- KLuS2 (space group R-3m): SOGGA formation energy -1.84 eV per atom